Simulation summary

Task: estimate the r2SCAN+U+rVV10 result for Cu2PdF8 (space group C2/m).
Answer: cell volume (Z = 2) 264.2 Å³

Task: estimate the r2SCAN+D4 result for monoclinic Br3INb2S4 (space group Cm, no. 8).
Answer: cell volume (20 atoms) 498.4 Å³

Task: estimate the r2SCAN+rVV10 result for monoclinic As20OsRe8Si (space group C2/m, no. 12).
Answer: cell volume 2010 Å³ and number of formula units Z 4

Task: estimate the r2SCAN+rVV10 result for rhombohedral F6SbTl (space group R-3, no. 148).
Answer: cell volume (hexagonal axes, Z = 3) 368.4 Å³

Q: What does r2SCAN give for rhombohedral AgO3V (space group R-3c, no. 167)?
A: The cell volume (hexagonal axes) is 316.7 Å³ and the number of formula units Z is 6.

Q: What does r2SCAN+rVV10 give for triclinic C7H8O2S (space group P-1, no. 2)?
A: The cell volume is 336.6 Å³ and the number of atoms in the cell is 36.

Task: estimate the r2SCAN result for BaAl2O(BO3)2 (space group Cmcm).
Answer: cell volume 650.4 Å³, number of formula units Z 4 and volume per atom 13.55 Å³

Task: estimate the r2SCAN+rVV10 result for monoclinic Mg2PSb3Sn2 (space group C2, no. 5).
Answer: cell volume 505.4 Å³ and number of atoms in the cell 16

Task: estimate the r2SCAN result for orthorhombic CoTi (space group Cmcm, no. 63).
Answer: cell volume 208.5 Å³ and number of formula units Z 8

Task: estimate the SevenNet-0 (machine-learned potential) result for monoclinic GdMnO8Sb2 (space group P2, no. 3).
Answer: cell volume (12 atoms) 153.0 Å³

Task: estimate the r2SCAN result for hexagonal CuMoNi (space group P-6m2, no. 187).
Answer: cell volume 36.94 Å³, number of atoms in the cell 3 and volume per atom 12.31 Å³

Task: estimate the rVV10 result for monoclinic As3Br4Cd4Sb (space group Cm, no. 8).
Answer: cell volume (Z = 2) 709.1 Å³

Q: What does revPBE give for monoclinic CdMn4O8 (space group C2/m, no. 12)?
A: The cell volume (26 atoms) is 331.3 Å³.

Task: estimate the r2SCAN result for monoclinic In5Ru2Zr4 (space group P2/m, no. 10).
Answer: cell volume (11 atoms) 233.4 Å³

Task: estimate the r2SCAN+U result for BeV2O6 (space group C2).
Answer: cell volume (18 atoms) 250.9 Å³ and volume per atom 13.94 Å³

Q: What does PBE give for vacancy-ordered double perovskite Cl6Cs2W?
A: The cell volume is 1173 Å³, the number of atoms in the cell is 36 and the volume per atom is 32.58 Å³.

Task: estimate the r2SCAN result for Li6Au2Zn (space group R-3m).
Answer: cell volume (hexagonal axes, Z = 3) 401.8 Å³ and volume per atom 14.88 Å³

Q: What does GFN1-xTB (tight binding) give for SnSi4C7 (space group P-6)?
A: The cell volume is 159.9 Å³ and the number of atoms in the cell is 12.

Q: What does r2SCAN+rVV10 give for cubic FrPaTe3 (space group Pm-3m, no. 221)?
A: The cell volume is 207.8 Å³ and the number of formula units Z is 1.

Q: What does PBEsol give for Nb4Mn4Ru4AlGa3 (space group P-43m)?
A: The cell volume is 219.9 Å³ and the number of formula units Z is 1.

Task: estimate the r2SCAN result for rhombohedral N12Pa6U (space group R-3, no. 148).
Answer: cell volume (hexagonal axes) 828.2 Å³, number of atoms in the cell 57 and volume per atom 14.53 Å³

Task: estimate the vdW-DF-cx result for GaSnTe2 (space group P4/mmm).
Answer: cell volume (Z = 1) 117.5 Å³

Q: What does r2SCAN give for orthorhombic HfN4TaTb (space group Pnma, no. 62)?
A: The cell volume is 364.8 Å³ and the number of atoms in the cell is 28.

Q: What does r2SCAN give for FeNi4 (space group I4/m)?
A: The cell volume (10 atoms) is 107.9 Å³.